| crystal | space group | system | method | remark | result |
|---|---|---|---|---|---|
| rutile GeO₂ | - | defect pair of a missing Ge atom and Si at the Ge position (V_Ge–Si_Ge) | HSE | Si_Ge–v_Ge(+2) can rearrange into a lower defect; Si_Ge–v_Ge can rearrange into a lower defect; another spin is within 0.1 eV | magnetic moment (q = +2) 6 Bohr magnetons |
| wurtzite BeO | P63mc | B on Be's site next to a vacancy of O | HSE | B_Be–v_O can rearrange into a lower defect | magnetic moment (q = +3) 0 Bohr magnetons; magnetic moment (q = +1) 0 Bohr magnetons; magnetic moment (q = -1) 0 Bohr magnetons |
| diamond (C) | - | defect pair of O on a lattice site and B on a lattice site (O_C–B_C) | HSE | - | magnetic moment (q = +1) 0 Bohr magnetons; magnetic moment (q = 0) 1 Bohr magnetons; magnetic moment (q = -2) 1 Bohr magnetons |
| hexagonal La₂O₃ | - | defect pair of a missing La atom and Ge at the La position (V_La–Ge_La) | HSE | Ge_La–v_La can rearrange into a lower defect | magnetic moment (q = -2) 0 Bohr magnetons |
| diamond cubic Si | - | defect pair of an interstitial H atom and C on a lattice site (Hᵢ–C_Si) | HSE | - | magnetic moment (q = +1) 0 Bohr magnetons; magnetic moment (q = 0) 1 Bohr magnetons; magnetic moment (q = -1) 0 Bohr magnetons |
| monoclinic HfO₂ | - | defect pair of an interstitial F atom and Lu at the Hf position (Fᵢ–Lu_Hf) | HSE | Lu_Hf–F_i(0) can rearrange into a lower defect; the host may rearrange around Lu_Hf–F_i(0); Lu_Hf–F_i can rearrange into a lower defect | magnetic moment (q = 0) 0 Bohr magnetons |
| sinoite (Si₂N₂O) | - | defect pair of C at the N position and Al at the Si position (C_N–Al_Si) | HSE | the host may rearrange around Al_Si–C_N(+2) | magnetic moment (q = +2) 0 Bohr magnetons |
| ordered Hf₀.₅Zr₀.₅O₂ | No. 7 | defect pair of Sr at the Hf position and Si at the Hf position (Sr_Hf–Si_Hf), ordered arrangement of the alloy atoms | HSE | the host may rearrange around Si_Hf–Sr_Hf(0) | magnetic moment (q = 0) 0 Bohr magnetons |
| rhombohedral LaAlO₃ | - | defect pair of Sr at the La position and F at the O position (Sr_La–F_O) | HSE | - | magnetic moment (q = +1) 1 Bohr magnetons; magnetic moment (q = 0) 0 Bohr magnetons |
| sapphire (Al₂O₃) | - | defect pair of a missing O atom and Cl at the O position (V_O–Cl_O) | HSE | the host may rearrange around Cl_O–v_O(-2); a lower state of Cl_O–v_O(-2) may be missing | magnetic moment (q = -2) 1 Bohr magnetons |
| β-Ga2O3 | C2/m | In on Ga's site next to Si on Ga's site | HSE | - | magnetic moment (q = +1) 0 Bohr magnetons |
| wurtzite GaN | P63mc | Li on Ga's site next to O on N's site | HSE | - | magnetic moment (q = +1) 2 Bohr magnetons; magnetic moment (q = 0) 1 Bohr magnetons; magnetic moment (q = -1) 0 Bohr magnetons |